cubic Zr32C31 (space group Pm-3m)
functional: r²SCAN
n(Zr 4d) per atom summed over filled states: 2.7
n(C 2p) per atom summed over filled states: 3.3
occupied C 2p band center relative to the Fermi level: -2.63 eV

trigonal AlRb2F6 (space group P-3m1), keeping the K2AlF6 lattice
functional: SevenNet-l3i5 (machine-learned potential)
lowest zone-centre optic mode frequency (negative when imaginary): 76.49 cm-1